Within DFT-HSE06, Ca4ZnO5 in C2/m is found to have a conventional cell volume of 259.0 Å³ and a number of atoms in the cell of 20.

GdCrSeO₆ in #163 was studied in r2SCAN+U, where its conventional cell volume equals 211.1 Å³, its number of formula units Z equals 2 and its volume per atom equals 11.73 Å³.

Within r2SCAN+rVV10, La₂FeTe₄ in #2 is found to have a conventional cell volume of 423.8 Å³, a number of formula units Z of 2 and a volume per atom of 30.27 Å³.

Within DFT-r2SCAN, MgLa₂BiO₆ in #148 is found to have a conventional cell volume (hexagonal axes, 30 atoms) of 423.4 Å³ and a volume per atom of 14.11 Å³.